Computed values

- Sc5SeS4 (Immm): HSEsol unit cell volume 349.6 Å³, number of atoms in the cell 20
- Co2NiSi6 (Cmmm): MACE-MPA-0 (machine-learned potential) volume of the conventional unit cell (Z = 4) 470.8 Å³
- Ti₃AsN (P6₃/mmc): DFT (r2SCAN) cell volume (10 atoms) 137.4 Å³
- brannerite-type MgV₂O₆: SCAN unit cell volume (18 atoms) 198.4 Å³, volume per atom 11.02 Å³
- Ga₄PAs₂Bi (P-4m2): GFN1-xTB (tight binding) unit cell volume (Z = 1) 212.6 Å³, volume per atom 26.57 Å³
- MgCdZn₃S₅ (R3m): DFT-PBEsol unit cell volume (hexagonal axes) 628.3 Å³, number of formula units Z 3, volume per atom 20.94 Å³
- ZnCo₄Fe₃O₈ (Pmm2): DFT (r2SCAN) volume of the unit cell (16 atoms) 183.7 Å³, volume per atom 11.48 Å³
- Ni4ZnP3 (Pm): DFT (r2SCAN) volume of the conventional unit cell (8 atoms) 97.12 Å³